At the r2SCAN level, La2Ag3ZnIn4 (P-4m2) shows an ε_2 at 0.5 eV excluding the intraband (Drude) term of 53, an ε_2 at 0.75 eV excluding the intraband (Drude) term of 37, an ε_2 at 1 eV excluding the intraband (Drude) term of 25, an ε_2 at 1.25 eV excluding the intraband (Drude) term of 20, an ε_2 at 1.5 eV excluding the intraband (Drude) term of 19 and an ε_2 at 2 eV excluding the intraband (Drude) term of 14. At the r2SCAN level, a perovskite LaPdO3(100) slab (2 O termination above La) shows a γ_surf of 0.87 J/m^2. At the r2SCAN with HSE06 band edges level, a Sm dopant on a K site in K3VO3S (P2_1/m) (lattice site 2e (0.72, 0.25, 0.22), growth environment where the defect forms most readily) (remark: further charges may be stable) shows a defect formation energy E^f for a mid-gap Fermi level of 0.64 eV. At the r2SCAN level, HoCr6Ge6 (Amm2) shows an orbital-resolved DOS at E_F for Ho 5d (eV⁻¹ per Ho atom) of 0.36, an orbital-resolved DOS at E_F for Cr 3d (eV⁻¹ per Cr atom) of 0.44, an orbital-resolved DOS at E_F for Ge 4s (eV⁻¹ per Ge atom) of 0.022 and an orbital-resolved DOS at E_F for Ge 4p (eV⁻¹ per Ge atom) of 0.12. According to r2SCAN+rVV10, La2YScSe6 (P21/c) (at 600 K) has an upper cut-off frequency enclosing 50% of the integrated spectral thermal conductivity κ(ω) for 100 nm grains of 48 cm^-1 and an upper cut-off frequency enclosing 90% of the integrated spectral thermal conductivity κ(ω) for 100 nm grains of 173 cm^-1. According to PBEsol, La3In2Ga (P-3m1) (-1.5% uniaxial strain along [11-20]) has an atomic volume of 28.1 A^3/atom. According to r2SCAN, Pt5GaAl2 (Pbam) has a N(E_F) of 0.32 per eV per atom. At the r2SCAN level, MoTi3S6Se2 (C2/m) shows a ρ_calc of 4.105 g/cc, a mean nearest-neighbor separation of 2.445 Å, a unit-cell edge length a of 11.88 Å, a b of 7.096 Å, a cell parameter along the c axis of 6.849 Å and a β angle of the conventional unit cell of 124.3 deg. According to r2SCAN, RbCsI2O6 (Pm) has a shear sound speed (polycrystalline) of 1.786 km s⁻¹ and a Debye characteristic temperature from elastic data of 218.5 K. According to r2SCAN+U, CrUMoO6 (P-31c) has a d_NN(Cr–O) of 1.99 Å, a d_NN(U–O) of 2.09 Å and a d_NN(Mo–O) of 2.14 Å. At the r2SCAN+rVV10 level, CsKCl6 (P2/m) shows an EFG V_zz (Cs) of 4.20 ×10²¹ V/m², an EFG asymmetry (Cs) of 0.12, a magnitude of C_Q(Cs) of 0.348 MHz, a highest ν_NQR(Cs) of 0.075 MHz, an EFG V_zz (K) of 1.12 ×10²¹ V/m² and an EFG asymmetry (K) of 0.20. According to r2SCAN+rVV10 with HSE06 band edges, the Ba vacancy in BaHgSe2 (Pmc2_1) (2a position (0, 0.39, 0.32), optimal growth conditions for forming this defect) has a defect formation energy E^f for a mid-gap Fermi level of 1.48 eV.